ordered Sr$_{0.5}$Ca$_{0.5}$Rh$_{2}$Sn$_{2}$ in Cmmm | PBEsol+DMFT | electronic specific-heat coefficient γ 4.680 mJ/(mol K²)
Zr$_{2}$TaFe(1 1 0) slab in P4mm, thickness t = 6.6 Å | PBEsol+DMFT | electronic specific-heat coefficient γ 11.560 mJ/(mol K²)
Y$_{3}$TiRu$_{4}$ in P4/mmm | PBEsol+DMFT | electronic specific-heat coefficient γ 12.728 mJ/(mol K²)
MoCo$_{5}$PtAl in Amm2 | PBEsol+DMFT | electronic specific-heat coefficient γ 40.424 mJ/(mol K²)
W$_{2}$CuRh in Pmm2 | PBEsol+DMFT | electronic specific-heat coefficient γ 6.892 mJ/(mol K²)
Mg$_{4}$NiRhCo$_{2}$Sb$_{4}$ in I222 | PBEsol+DMFT | electronic specific-heat coefficient γ 46.10 mJ/(mol K²)
VSe$_{2}$ in P6$_{3}$/mmc, same cell size and shape as VS$_{2}$ | PBEsol+DMFT | electronic specific-heat coefficient γ 12.522 mJ/(mol K²)
Pd3InSn2 in P-6m2, at 1 GPa | PBEsol+DMFT | electronic specific-heat coefficient γ 5.814 mJ/(mol K²)
Pd$_{3}$Al in Pm$\bar{3}$m | PBEsol+DMFT | electronic specific-heat coefficient γ 6.184 mJ/(mol K²)
TiC in P-6m2, on the lattice of TiN | PBEsol+DMFT | electronic specific-heat coefficient γ 0.354 mJ/(mol K²); vs lab value: unstrained TiC (B1 (NaCl type), Fm-3m): Sommerfeld coefficient = 0.51 mJ/(mol K²)
NiCo$_{2}$Pd in P3m1 | PBEsol+DMFT | electronic specific-heat coefficient γ 57.68 mJ/(mol K²)
Hf2MoRu in P4/mmm | PBEsol+DMFT | electronic specific-heat coefficient γ 7.948 mJ/(mol K²)
ThCr2Si2-type HoFe2Si2, (100) slab, film 3.9 angstroms in thickness | PBEsol+DMFT | electronic specific-heat coefficient γ 62.55 mJ/(mol K²)
ScNbC$_{2}$ in R$\bar{3}$m | PBEsol+DMFT | electronic specific-heat coefficient γ 1.460 mJ/(mol K²)
Ti3Pt in Pm-3n | PBEsol+DMFT | electronic specific-heat coefficient γ 16.096 mJ/(mol K²)
TiVS$_{2}$ in P$\bar{3}$1m | PBEsol+DMFT | electronic specific-heat coefficient γ 10.004 mJ/(mol K²)
Rh4Zn3P in I4/mmm | PBEsol+DMFT | electronic specific-heat coefficient γ 4.336 mJ/(mol K²)
NiAl in P2$_{1}$3 | PBEsol+DMFT | electronic specific-heat coefficient γ 1.780 mJ/(mol K²)
InTiO2 in C2/m | PBEsol+DMFT | electronic specific-heat coefficient γ 18.808 mJ/(mol K²)
PtNi2Ga in I-4m2 | PBEsol+DMFT | electronic specific-heat coefficient γ 15.484 mJ/(mol K²)
Ta2NbW5 in Fmm2 | PBEsol+DMFT | electronic specific-heat coefficient γ 8.024 mJ/(mol K²)
Ni$_{2}$Ga$_{2}$Si in C2/m | PBEsol+DMFT | electronic specific-heat coefficient γ 2.855 mJ/(mol K²)
NbMoPt$_{6}$ in P4/mmm, (001)-plane biaxial strain: -1% | PBEsol+DMFT | electronic specific-heat coefficient γ 42.264 mJ/(mol K²)
Ti$_{5}$C$_{2}$N$_{3}$ in Immm, (001)-plane biaxial strain: -1.5% | PBEsol+DMFT | electronic specific-heat coefficient γ 9.43 mJ/(mol K²)
Ti2ZnGe in I4/mmm | PBEsol+DMFT | electronic specific-heat coefficient γ 9.704 mJ/(mol K²)
FeCo3Zn4 in P4/mmm, on the lattice of FeCo3Al4 | PBEsol+DMFT | electronic specific-heat coefficient γ 79.208 mJ/(mol K²)
RhPd in I4$_{1}$/amd, uniaxially strained by +3% along [001], zero transverse strain | PBEsol+DMFT | electronic specific-heat coefficient γ 11.692 mJ/(mol K²)
ScNiGa2 in Cmcm, (010) surface, 4.7 Å film | PBEsol+DMFT | electronic specific-heat coefficient γ 8.908 mJ/(mol K²)
TaNbPd in P4/nmm | PBEsol+DMFT | electronic specific-heat coefficient γ 5.481 mJ/(mol K²)
ScTiCu$_{4}$GeAl in P4/mmm | PBEsol+DMFT | electronic specific-heat coefficient γ 7.288 mJ/(mol K²)
RhNi$_{3}$Se$_{8}$ in P$\bar{3}$m1, nanosheet, 2 layers thick | PBEsol+DMFT | electronic specific-heat coefficient γ 9.85 mJ/(mol K²)
Sc3VC2P2 in P-3m1 | PBEsol+DMFT | electronic specific-heat coefficient γ 10.720 mJ/(mol K²)